DFT results

formula  space group  theory  remark  result
CsSn7Se12S2  P-3  r2SCAN+rVV10  -  net magnetic moment 0.00 μB/formula unit
LaHfO2N  Pnma  r2SCAN meta-GGA  -  magnetic moment 0.00 μB/formula unit
monoclinic ZnIn2TeS3  P2/m  r2SCAN+rVV10  -  magnetic moment per formula unit 0.00 μB
orthorhombic MgHfNi2H6  Amm2  r2SCAN meta-GGA  the magnetic order is undecided  total spin moment 0.62 μB per formula unit
ScPt3Ge  P4mm  r2SCAN meta-GGA  -  net magnetic moment per formula unit 0.00 μB
tetragonal Y5AgZn2  I4/mcm  r2SCAN meta-GGA  -  total spin moment 0.00 μB/formula unit
orthorhombic VAu5  Cmmm  r2SCAN meta-GGA  -  total spin moment 0.00 μB per formula unit
BaSrRu2O6  Imm2  DFT (PBEsol)  another spin order may be lower  total spin moment 3.35 μB per formula unit
rhombohedral K6Bi2O  R-3  r2SCAN+rVV10  -  total magnetic moment 0.00 μB per formula unit
rhombohedral CsFeF6  R-3m  DFT (PBEsol)  another spin order may be lower  magnetic moment 3.00 μB per formula unit
Zn2FeBiO6  Cmc21  r2SCAN meta-GGA  another spin order may be lower  total spin moment 4.77 μB/formula unit
cubic Ca3LaGaSb4  P-43n  r2SCAN meta-GGA  -  magnetic moment 0.00 μB per formula unit
hexagonal Ti6ZnSn  P-6m2  r2SCAN meta-GGA  -  total magnetic moment 0.06 μB per formula unit
M'-type GdTaO4  -  HSE06 hybrid DFT  the magnetic order is undecided  total magnetic moment 0.00 μB per formula unit
tetragonal Mg3As2  P-4m2  r2SCAN meta-GGA  -  magnetic moment 0.00 μB/formula unit
monoclinic CeNbO4  C2/c  PBEsol+SOC  -  magnetic moment per formula unit 0.93 μB